a (101)-oriented Nb$_{5}$Ge$_{4}$ surface [No. 62] was studied in r2SCAN, where its r2SCAN molecular adsorption energy of CH$_{4}$ equals -0.21 eV.

Within r2SCAN, a (10$\bar{1}$0)-oriented U$_{5}$Ge$_{4}$ surface [No. 193] is found to have a r2SCAN molecular adsorption energy of CH$_{4}$ of -0.18 eV.

a (114)-oriented Ta$_{2}$Ga$_{5}$Al surface [No. 119] was studied in r2SCAN, where its r2SCAN molecular adsorption energy of CH$_{4}$ equals -0.10 eV.

a (0001)-oriented Cr$_{3}$Ta$_{9}$S$_{16}$ surface [No. 164] was studied in r2SCAN, where its r2SCAN molecular adsorption energy of CH$_{4}$ equals -0.49 eV.